Calculated properties

According to r²SCAN with HSE06 band edges, Pb on amorphous HfO2 (remark: a learned potential made the glass; doubtful) has a Schottky barrier to the valence band of 3.75 eV. According to r²SCAN with HSE06 band edges, a-ZrO2 covered by Re3Ti (remark: a learned potential made the glass; doubtful) has a Schottky barrier to the valence band of 3.879 eV. According to r²SCAN with HSE06 band edges, a-HfO2 covered by largely disordered CdV, interfacial oxygen 2 nm⁻² (remark: a learned potential made the glass; doubtful) has a Schottky barrier to the valence band of 3.884 eV. At the r²SCAN with hybrid band edges level, 4H-SiC with an a-B0.8Ca0.2O1.4 overlayer (remark: a learned potential made the glass) shows a valence band offset (barrier for holes) of 2.661 eV. At the r²SCAN with HSE06 band edges level, MoAl5 on InGaP2(001) (remark: this method failed its lab check) shows a Schottky barrier to the valence band of 1.20 eV. At the r²SCAN with HSE06 band edges level, a-HfO2 covered by crystalline VN (remark: a learned potential made the glass; doubtful) shows a Schottky barrier to the valence band of 3.979 eV. According to r²SCAN with HSE06 band edges, Au3Zn on amorphous HfO2 (remark: a learned potential made the glass; doubtful) has a Schottky barrier to the valence band of 3.444 eV. At the r²SCAN with HSE06 band edges level, largely disordered PtTi on amorphous Al2O3 with 7 O/nm² between them (remark: a learned potential made the glass; doubtful) shows a Schottky barrier to the valence band of 3.851 eV. According to r²SCAN with HSE06 band edges, crystalline Zr3AlN4 on amorphous HfO2 with 2 O/nm² between them (remark: a learned potential made the glass; doubtful) has a Schottky barrier to the valence band of 4.311 eV. At the r²SCAN with hybrid band edges level, 4H-SiC with an a-Ga0.7Y0.3O1.5 overlayer (remark: a learned potential made the glass) shows a valence band offset (barrier for holes) of 2.311 eV. At the r²SCAN+rVV10 with HSE06 band edges level, a film of orthorhombic VB (010) on rhombohedral Bi2Se3 (0001) (remark: this method failed a lab check: a barrier's change between two metals on one substrate) shows a Schottky barrier to the valence band of 0.92 eV. According to r²SCAN with HSE06 band edges, largely disordered CaZr on amorphous HfO2 (remark: a learned potential made the glass; doubtful) has a Schottky barrier to the valence band of 4.569 eV.